Calculated properties

At the r2SCAN level, hexagonal Zr3Co2Zn3 (P-62m) shows a unit cell volume (8 atoms) of 133.0 Å³. According to EAM (force field), Fe5Ni (Cmmm) has a unit cell volume of 136.6 Å³ and a number of atoms in the cell of 12. According to PBEsol+U, tetragonal SrZrO3 (I4/mcm) has a unit cell volume (20 atoms) of 274.8 Å³. At the LDA level, trigonal Co5Ag2Cu (P3m1) shows a unit cell volume of 94.66 Å³, a number of formula units Z of 1 and a volume per atom of 11.83 Å³. At the vdW-DF-cx level, trigonal Ga4TeSe3 (P3m1) shows a unit cell volume of 213.4 Å³ and a number of atoms in the cell of 8. At the r2SCAN level, tetragonal CdCr5S8 (I-4m2) shows a unit cell volume (Z = 2) of 525.8 Å³. At the OFR2 level, tetragonal HfRhPtZn (I-4m2) shows a unit cell volume of 122.4 Å³, a number of formula units Z of 2 and a volume per atom of 15.30 Å³. According to PET-OMat-S (machine-learned potential), trigonal Y2In3Ga3Sb8 (P3m1) has a unit cell volume of 565.1 Å³ and a number of formula units Z of 1.